{"compound": "KAl8SnBi2Sb7", "space_group": "R3m, rhombohedral", "system": "temperature: 300", "method": "Boltzmann equation in r²SCAN", "mean width of the phonons, as a share of their frequency, in r2SCAN at 300 K [%]": 0.5, "share of the lattice thermal conductivity that is tunnelling between modes at 300 K by the Boltzmann equation in r2SCAN [%]": 1.49}